Simulation summary

compound  symmetry  case  functional  T_N^MFA (linear response) [K]
rubidium palladium chromium fluoride RbPdCrF6  Amm2  transition: Néel  PBE linear response, mean field  338
potassium lutetium cobalt oxide KLuCo2O5  P4/mmm  -  r²SCAN linear response, mean field  1556